r2SCAN run on ZrLaNO₂ (Pmma) finished: unit cell volume (Z = 2) = 144.4 Å³
MACE-MPA-0+D3(BJ) (machine-learned potential) run on Na₂H₄AlO₄Cl (P4/nmm) finished: unit cell volume (Z = 2) = 282.9 Å³, volume per atom = 11.79 Å³
r²SCAN+SOC run on In₃CuZr₄ (P4/mmm) finished: unit cell volume (8 atoms) = 165.5 Å³
HSE06 run on GeSi3 (Pmmn) finished: unit cell volume = 165.8 Å³, number of formula units Z = 2
LDA run on GaAlNi₁₂Si₂ (I4/mmm) finished: unit cell volume = 330.8 Å³, number of formula units Z = 2
PET-OMat-S (machine-learned potential) run on CuMoCa₂N₂ (Pmmm) finished: unit cell volume (Z = 1) = 99.45 Å³
r²SCAN+U run on V₂CrFe₂LiO₈ (C222₁) finished: unit cell volume = 1150 Å³, number of atoms in the cell = 112
r²SCAN+rVV10 run on Sr₈As₅Te (I4̄) finished: unit cell volume = 856.5 Å³, number of formula units Z = 2